{"formula": "Ca₃Ni₈Pd", "sg": "R-3m, No. 166", "xc": "DFT-r2SCAN", "net spin moment [μB per atom]": 0.27}
{"formula": "Ca₇YF₁₆", "sg": "Fm-3m, No. 225", "xc": "PBE0", "net spin moment [μB per atom]": 0.00}
{"formula": "CuPt₃CrS₅", "sg": "P-1, No. 2", "xc": "r2SCAN+rVV10", "net spin moment [μB per atom]": 0.00}
{"formula": "La₇GeP₅", "sg": "Cmcm, No. 63", "xc": "r2SCAN+rVV10", "net spin moment [μB per atom]": 0.06}
{"formula": "La₈GeP₅", "sg": "I-4, No. 82", "xc": "r2SCAN+rVV10", "net spin moment [μB per atom]": 0.04}
{"formula": "SrMn₂Co₂AlGe₂Si", "sg": "P4mm, No. 99", "xc": "DFT-r2SCAN", "net spin moment [μB per atom]": 0.10}
{"formula": "K₂AgS₈O₂₆", "sg": "P-1, No. 2", "xc": "DFT-r2SCAN", "net spin moment [μB per atom]": 0.03}
{"formula": "CsNpTe₂Cl", "sg": "P2₁/m, No. 11", "xc": "r2SCAN+rVV10", "net spin moment [μB per atom]": 0.00}
{"formula": "VCrIr₂", "sg": "P4/mmm, No. 123", "xc": "DFT-r2SCAN", "net spin moment [μB per atom]": 0.00}
{"formula": "Zr₄FeAg", "sg": "P4/mcc, No. 124", "xc": "DFT-r2SCAN", "net spin moment [μB per atom]": 0.00}
{"formula": "NiAsO4", "sg": "I41md", "xc": "r2SCAN+U", "net spin moment [μB per atom]": 0.17}
{"formula": "Fe₂Co", "sg": "I4/mmm, No. 139", "xc": "DFT (LDA)", "net spin moment [μB per atom]": 2.30}
{"formula": "Al₂Ge₃N₄", "sg": "P2₁/m, No. 11", "xc": "DFT-r2SCAN", "net spin moment [μB per atom]": 0.00}
{"formula": "Sr₂LaSi₄", "sg": "Immm, No. 71", "xc": "DFT-r2SCAN", "net spin moment [μB per atom]": 0.00}
{"formula": "(H3O)Fe2O(AsF6)4F", "sg": "Pm", "xc": "r2SCAN+U+rVV10", "net spin moment [μB per atom]": 0.00}
{"formula": "perovskite terbium orthochromite", "xc": "DFT-HSE06", "remark": "4f moments left out", "net spin moment [μB per atom]": 0.00}
{"formula": "Fe₄Co₈Ga₃Si", "sg": "Pm-3m, No. 221", "xc": "DFT-r2SCAN", "net spin moment [μB per atom]": 1.32}
{"formula": "Y₂Ni₃Ga₅", "sg": "Ibam, No. 72", "xc": "DFT-r2SCAN", "net spin moment [μB per atom]": 0.00}
{"formula": "Mn₃(P₂O₇)₂", "sg": "P1, No. 1", "xc": "r2SCAN+U", "net spin moment [μB per atom]": 0.62}
{"formula": "RbCu₂VSe₂S₂", "sg": "Ama2, No. 40", "xc": "DFT-r2SCAN", "net spin moment [μB per atom]": 0.00}
{"formula": "FeCo₃Ga₄", "sg": "P4/mmm, No. 123", "xc": "DFT-r2SCAN", "net spin moment [μB per atom]": 0.00}
{"formula": "Nb₆PtGa", "sg": "Pm-3, No. 200", "xc": "DFT-r2SCAN", "net spin moment [μB per atom]": 0.12}
{"formula": "calcium metagermanate garnet", "xc": "DFT-r2SCAN", "net spin moment [μB per atom]": 0.00}
{"formula": "Ba₂Sn₃O₈", "sg": "C2/m, No. 12", "xc": "r2SCAN+U", "net spin moment [μB per atom]": 0.00}